DFT results

AgSn2Te3 (Immm, #71) / r2SCAN+rVV10 / Ag–Te nearest-neighbor distance: 3.00 angstrom / Sn–Te nearest-neighbor distance: 3.06 angstrom
ordered HgI0.5Br1.5 (Pmm2, #25) / r2SCAN+rVV10 / Hg–Br nearest-neighbor distance: 2.64 angstrom / Hg–I nearest-neighbor distance: 2.79 angstrom
Fe2Pd3Pt (Cmcm, #63) / r2SCAN / Fe–Pd nearest-neighbor distance: 2.60 angstrom / Fe–Pt nearest-neighbor distance: 2.66 angstrom
half-Heusler MnPdSb (F-43m) / r2SCAN / Mn–Pd nearest-neighbor distance: 2.69 angstrom / Pd–Sb nearest-neighbor distance: 2.69 angstrom
TlInSnCl6 (P312) / r2SCAN+rVV10 / In–Cl nearest-neighbor distance: 2.53 angstrom / Sn–Cl nearest-neighbor distance: 2.84 angstrom / Tl–Cl nearest-neighbor distance: 3.16 angstrom
Mg2CuAl (P4mm, #99) / r2SCAN / Cu–Al nearest-neighbor distance: 2.53 angstrom / Mg–Cu nearest-neighbor distance: 2.75 angstrom / Mg–Al nearest-neighbor distance: 2.99 angstrom
Ti3ZnC (C2/m, #12) / r2SCAN / Ti–C nearest-neighbor distance: 2.06 angstrom / Zn–Zn nearest-neighbor distance: 2.51 angstrom
AgHgPS4 (Pc, #7) / r2SCAN / P–S nearest-neighbor distance: 2.05 angstrom / Ag–S nearest-neighbor distance: 2.56 angstrom / Hg–S nearest-neighbor distance: 2.56 angstrom